DFT results

La5PTe5 (C2/m)
functional: r2SCAN+rVV10
unit-cell volume: 774.0 Å³
number of formula units Z: 2
volume per atom: 35.18 Å³

Be3ZnMgSe3S2 (Cmc2_1)
functional: r2SCAN+rVV10
unit cell volume: 740.4 Å³
number of atoms in the cell: 40

C11H11Br2N2Sb (P2_1/m)
functional: r2SCAN+rVV10
volume of the unit cell (54 atoms): 642.1 Å³

MgRb2Cl4 (I4/mmm)
functional: r2SCAN+rVV10
cell volume V (14 atoms): 394.2 Å³

8H-silicon carbide
functional: MEAM (force field)
unit cell volume: 165.7 Å³
number of atoms in the cell: 16

AlZn3Pt12 (P4/mmm)
functional: r²SCAN
volume of the unit cell (Z = 1): 236.2 Å³

Li2TeF6 (P312)
functional: SevenNet-l3i5 (machine-learned potential)
unit cell volume (9 atoms): 114.8 Å³

Mn3Na2O7 (P-1)
functional: HSE
cell volume (24 atoms): 272.6 Å³

InTaTi2C2 (P6_3/mmc)
functional: r²SCAN
unit cell volume: 164.2 Å³
number of formula units Z: 2

Al5N2P3 (Imm2)
functional: HISS
volume of the conventional unit cell: 310.8 Å³
number of atoms in the cell: 20

In3Sc4N7 (I4/mmm)
functional: r²SCAN
cell volume: 336.3 Å³
number of formula units Z: 2

delta-molybdenum mononitride (P6_3mc)
functional: GGA-PBE
volume of the unit cell: 162.3 Å³
number of formula units Z: 8

(SCl2F)(AsF6) (P21)
functional: r2SCAN+D4
conventional cell volume (Z = 2): 363.9 Å³
volume per atom: 16.54 Å³

Pt6TaMg (Cmmm)
functional: vdW-DF2
volume of the conventional unit cell (Z = 2): 276.7 Å³
volume per atom: 17.29 Å³

Ag2In (R3m)
functional: r2SCAN+D3(BJ)-ATM
unit cell volume (hexagonal axes): 171.7 Å³
number of formula units Z: 3

AlWNb2 (Fm-3m)
functional: MS2
unit-cell volume (Z = 4): 266.4 Å³

CoLa2Ba (R-3m)
functional: GGA-PBEsol
unit cell volume (hexagonal axes, 12 atoms): 416.2 Å³

ScLa2 (R32)
functional: GGA-PBEsol
unit cell volume (hexagonal axes, Z = 6): 550.1 Å³
volume per atom: 30.56 Å³

Ga2NiZr6 (P-62m)
functional: r²SCAN
volume of the conventional unit cell (9 atoms): 179.4 Å³

SnAuPd4As2 (Immm)
functional: PET-MAD-S 1.6 (machine-learned potential)
volume of the unit cell (16 atoms): 276.3 Å³

PdSe2 (Pa-3)
functional: GGA-PBEsol
cell volume V: 238.8 Å³
number of atoms in the cell: 12

RuIr7 (Fm-3m)
functional: r²SCAN
volume of the unit cell (Z = 4): 451.3 Å³
volume per atom: 14.10 Å³

NiGeO2 (P4/nmm)
functional: r2SCAN+rVV10
unit cell volume (8 atoms): 98.10 Å³

GaZrRh2 (I4/mmm)
functional: r²SCAN
volume of the unit cell: 124.2 Å³
number of formula units Z: 2